Hf2TiS6 (hafnium titanium sulfide) (C2/m, No. 12), hole transport | r²SCAN + SOC (remark: The undoped crystal's own electrons and holes change the coefficient by 10 μV/K or more up to 10¹⁸ per cm³ at 600 K and up to 10¹⁹ at 900 K, and the second set's often at heavier doping and lower temperature too. Those values hang on the gap, and on giving electrons and holes the same relaxation time. r2SCAN usually makes a gap too narrow. HSE06 gives these bands a gap of 1.28 eV) | peak thermoelectric power factor per relaxation time at room temperature: 14 ×10¹⁰ W/(m K² s) | peak thermoelectric power factor per relaxation time at 600 K: 35 ×10¹⁰ W/(m K² s) | peak thermoelectric power factor per relaxation time at 900 K: 61 ×10¹⁰ W/(m K² s)
Cu3PSe4 (copper selenophosphate) (I-42m, No. 121), hole transport | r²SCAN + SOC (remark: The undoped crystal's own electrons and holes change the coefficient by 10 μV/K or more up to 10¹⁸ per cm³ at 300 K, up to 10¹⁹ at 600 K and up to 10²⁰ at 900 K, and the second set's often at heavier doping and lower temperature too. Those values, of which some even have their sign reversed, hang on the gap, and on giving electrons and holes the same relaxation time. r2SCAN usually makes a gap too narrow. HSE06 gives these bands a gap of 0.89 eV) | (PF/τ)_max (300 K, abs(S) ≥ 100 μV/K): 19 ×10¹⁰ W/(m K² s)
AsTeS2 (P1), holes | r²SCAN + SOC (remark: The undoped crystal's own electrons and holes change the coefficient by 10 μV/K or more up to 10¹⁸ per cm³ at 900 K, and the second set's often at heavier doping and lower temperature too. Those values hang on the gap, and on giving electrons and holes the same relaxation time. r2SCAN usually makes a gap too narrow. HSE06 gives these bands a gap of 1.45 eV) | peak thermoelectric power factor per relaxation time at room temperature: 14 ×10¹⁰ W/(m K² s) | peak thermoelectric power factor per relaxation time at 600 K: 26 ×10¹⁰ W/(m K² s) | peak thermoelectric power factor per relaxation time at 900 K: 29 ×10¹⁰ W/(m K² s)
Cu2O (copper(I) oxide) (P21/m, No. 11), negative charge carriers (e⁻) | HSE06 + SOC | peak thermoelectric power factor per relaxation time at room temperature: 2.7 ×10¹⁰ W/(m K² s) | peak thermoelectric power factor per relaxation time at 600 K: 8.9 ×10¹⁰ W/(m K² s) | peak thermoelectric power factor per relaxation time at 900 K: 16 ×10¹⁰ W/(m K² s)
Sr2Ta2O7 (strontium pyrotantalate) (Cmc21, No. 36), hole transport | HSE06 + SOC | peak thermoelectric power factor per relaxation time at room temperature: 15 ×10¹⁰ W/(m K² s) | peak thermoelectric power factor per relaxation time at 600 K: 30 ×10¹⁰ W/(m K² s) | peak thermoelectric power factor per relaxation time at 900 K: 41 ×10¹⁰ W/(m K² s)
NaEr(PO4)F (C2/m, No. 12), hole transport | DFT-HSE06 (remark: The holes are so heavy that they may hop rather than move in bands, which the calculation assumes) | peak thermoelectric power factor per relaxation time at room temperature: 18 ×10¹⁰ W/(m K² s) | peak thermoelectric power factor per relaxation time at 600 K: 19 ×10¹⁰ W/(m K² s) | peak thermoelectric power factor per relaxation time at 900 K: 19 ×10¹⁰ W/(m K² s)
Ca3N2 (calcium nitride) (C2/m, No. 12), negative charge carriers (e⁻) | HSE06 + SOC | peak thermoelectric power factor per relaxation time at room temperature: 2.2 ×10¹⁰ W/(m K² s)
SrGa4O7 (C2/c), holes | r²SCAN + SOC | peak thermoelectric power factor per relaxation time at room temperature: 11 ×10¹⁰ W/(m K² s) | peak thermoelectric power factor per relaxation time at 600 K: 15 ×10¹⁰ W/(m K² s) | peak thermoelectric power factor per relaxation time at 900 K: 16 ×10¹⁰ W/(m K² s)
LiC5H3O2N4·2H2O (P1), electrons | r²SCAN + SOC | peak thermoelectric power factor per relaxation time at room temperature: 6.8 ×10¹⁰ W/(m K² s) | peak thermoelectric power factor per relaxation time at 600 K: 12 ×10¹⁰ W/(m K² s) | peak thermoelectric power factor per relaxation time at 900 K: 13 ×10¹⁰ W/(m K² s)
In7AlAs8 (F-43m), electrons | HSE06 + SOC | peak thermoelectric power factor per relaxation time at room temperature: 0.79 ×10¹⁰ W/(m K² s) | peak thermoelectric power factor per relaxation time at 600 K: 2.2 ×10¹⁰ W/(m K² s) | peak thermoelectric power factor per relaxation time at 900 K: 4.0 ×10¹⁰ W/(m K² s)
Aurivillius-phase barium bismuth tantalate (I4/mmm, No. 139), negative charge carriers (e⁻) | HSE06 + SOC | peak thermoelectric power factor per relaxation time at room temperature: 6.6 ×10¹⁰ W/(m K² s) | peak thermoelectric power factor per relaxation time at 600 K: 16 ×10¹⁰ W/(m K² s) | peak thermoelectric power factor per relaxation time at 900 K: 24 ×10¹⁰ W/(m K² s)
Cu2MgSiS4 (I-42m, No. 121), hole transport | r²SCAN + SOC | peak thermoelectric power factor per relaxation time at room temperature: 18 ×10¹⁰ W/(m K² s) | peak thermoelectric power factor per relaxation time at 600 K: 48 ×10¹⁰ W/(m K² s) | peak thermoelectric power factor per relaxation time at 900 K: 64 ×10¹⁰ W/(m K² s)
SrZrO3 (Imma), electrons | r²SCAN + SOC | peak thermoelectric power factor per relaxation time at room temperature: 9.4 ×10¹⁰ W/(m K² s) | peak thermoelectric power factor per relaxation time at 600 K: 34 ×10¹⁰ W/(m K² s) | peak thermoelectric power factor per relaxation time at 900 K: 66 ×10¹⁰ W/(m K² s)
YCu2ScO2Se2 (P4mm), electrons | r²SCAN + SOC (remark: The undoped crystal's own electrons and holes change the coefficient by 10 μV/K or more up to 10¹⁸ per cm³ at 900 K, and the second set's often at heavier doping and lower temperature too. Those values hang on the gap, and on giving electrons and holes the same relaxation time. r2SCAN usually makes a gap too narrow. HSE06 gives these bands a gap of 2.10 eV) | peak thermoelectric power factor per relaxation time at room temperature: 7.4 ×10¹⁰ W/(m K² s) | peak thermoelectric power factor per relaxation time at 600 K: 17 ×10¹⁰ W/(m K² s) | peak thermoelectric power factor per relaxation time at 900 K: 26 ×10¹⁰ W/(m K² s)
CuAlTeS (I212121), holes | r²SCAN + SOC (remark: The undoped crystal's own electrons and holes change the coefficient by 10 μV/K or more up to 10¹⁸ per cm³ at 900 K, and the second set's often at heavier doping and lower temperature too. Those values hang on the gap, and on giving electrons and holes the same relaxation time. r2SCAN usually makes a gap too narrow. HSE06 gives these bands a gap of 1.65 eV) | peak thermoelectric power factor per relaxation time at room temperature: 31 ×10¹⁰ W/(m K² s) | peak thermoelectric power factor per relaxation time at 600 K: 58 ×10¹⁰ W/(m K² s) | peak thermoelectric power factor per relaxation time at 900 K: 71 ×10¹⁰ W/(m K² s)
CaB12H12 (calcium dodecahydro-closo-dodecaborate) (C2/c, No. 15), negative charge carriers (e⁻) | r²SCAN + SOC | peak thermoelectric power factor per relaxation time at room temperature: 3.4 ×10¹⁰ W/(m K² s) | peak thermoelectric power factor per relaxation time at 600 K: 8.4 ×10¹⁰ W/(m K² s) | peak thermoelectric power factor per relaxation time at 900 K: 13 ×10¹⁰ W/(m K² s)
CsRb2PdF5 (cesium rubidium palladium fluoride) (P4/mbm, No. 127), hole transport | HSE06 + SOC (remark: The holes are so heavy that they may hop rather than move in bands, which the calculation assumes) | peak thermoelectric power factor per relaxation time at room temperature: 3.2 ×10¹⁰ W/(m K² s) | peak thermoelectric power factor per relaxation time at 600 K: 2.2 ×10¹⁰ W/(m K² s) | peak thermoelectric power factor per relaxation time at 900 K: 1.6 ×10¹⁰ W/(m K² s)
Ge2TeSe (R3m, No. 160), hole transport | r²SCAN + SOC (remark: The undoped crystal's own electrons and holes change the coefficient by 10 μV/K or more up to 10¹⁸ per cm³ at 300 K, up to 10¹⁹ at 600 K and up to 10²⁰ at 900 K, and the second set's often at heavier doping and lower temperature too. Those values, of which some even have their sign reversed, hang on the gap, and on giving electrons and holes the same relaxation time. r2SCAN usually makes a gap too narrow. HSE06 gives these bands a gap of 0.30 eV) | peak thermoelectric power factor per relaxation time at room temperature: 5.8 ×10¹⁰ W/(m K² s) | peak thermoelectric power factor per relaxation time at 600 K: 14 ×10¹⁰ W/(m K² s) | peak thermoelectric power factor per relaxation time at 900 K: 25 ×10¹⁰ W/(m K² s)
K3BP2 (C2/c, No. 15), hole transport | HSE06 + SOC | peak thermoelectric power factor per relaxation time at room temperature: 10 ×10¹⁰ W/(m K² s) | peak thermoelectric power factor per relaxation time at 600 K: 22 ×10¹⁰ W/(m K² s) | peak thermoelectric power factor per relaxation time at 900 K: 28 ×10¹⁰ W/(m K² s)
CuInTeS (I212121), electrons | r²SCAN + SOC (remark: The undoped crystal's own electrons and holes change the coefficient by 10 μV/K or more up to 10¹⁸ per cm³ at 600 K and up to 10¹⁹ at 900 K, and the second set's often at heavier doping and lower temperature too. Those values hang on the gap, and on giving electrons and holes the same relaxation time. r2SCAN usually makes a gap too narrow. HSE06 gives these bands a gap of 0.71 eV) | peak thermoelectric power factor per relaxation time at room temperature: 0.92 ×10¹⁰ W/(m K² s) | peak thermoelectric power factor per relaxation time at 600 K: 5.1 ×10¹⁰ W/(m K² s) | peak thermoelectric power factor per relaxation time at 900 K: 13 ×10¹⁰ W/(m K² s)
BeBr2 (Ibam), electrons | r²SCAN + SOC | (PF/τ)_max (300 K, abs(S) ≥ 100 μV/K): 3.5 ×10¹⁰ W/(m K² s) | (PF/τ)_max (600 K, abs(S) ≥ 100 μV/K): 31 ×10¹⁰ W/(m K² s)
LaInSe2 (lanthanum indium selenide) (Amm2, No. 38), negative charge carriers (e⁻) | HSE06 + SOC | peak thermoelectric power factor per relaxation time at room temperature: 9.7 ×10¹⁰ W/(m K² s) | peak thermoelectric power factor per relaxation time at 600 K: 21 ×10¹⁰ W/(m K² s) | peak thermoelectric power factor per relaxation time at 900 K: 38 ×10¹⁰ W/(m K² s)
Zn4TeSe3 (P-43m, No. 215), hole transport | r²SCAN + SOC | (PF/τ)_max (600 K, abs(S) ≥ 100 μV/K): 20 ×10¹⁰ W/(m K² s)
tetragonal LaOF (P4/nmm), holes | r²SCAN + SOC | peak thermoelectric power factor per relaxation time at room temperature: 35 ×10¹⁰ W/(m K² s) | peak thermoelectric power factor per relaxation time at 600 K: 53 ×10¹⁰ W/(m K² s) | peak thermoelectric power factor per relaxation time at 900 K: 57 ×10¹⁰ W/(m K² s)